First-principles data

Calculations on BaCrSeO6 (space group C2) with r2SCAN and HSE06 yield a maximum longitudinal piezoelectric modulus e of 0.55 C/m2, an effective d<sub>33</sub> along the optimum direction of 11.2 pC/N, a largest shear component of the piezoelectric strain tensor of 28.8 pC/N, an absolute value of the hydrostatic piezoelectric charge coefficient of 1.9 pC/N, a maximum longitudinal piezoelectric voltage coefficient of 82.8 mV m/N and a maximum piezoelectric coupling k² for the thickness mode of 1.1 %. Calculations on KAuI<sub>4</sub>O<sub>12</sub> (space group C2) with DFT-r2SCAN (remark: without LO-TO splitting) yield a highest Γ-point phonon frequency of 816 cm^-1.